First-principles data

## CdHgS2 in P3m1
PET-OMAD-S (machine-learned potential) results
volume of the conventional unit cell: 100.1 Å³
number of atoms in the cell: 4

## chalcopyrite magnesium germanium diarsenide
MS1 results
volume of the conventional unit cell (Z = 4): 399.9 Å³

## Zr2TaVGe2 in Immm, No. 71
MACE-MPA-0 (machine-learned potential) results
volume of the conventional unit cell (12 atoms): 214.6 Å³

## La2Y3In in Cmmm, No. 65
r2SCAN meta-GGA results
volume of the conventional unit cell (Z = 2): 393.4 Å³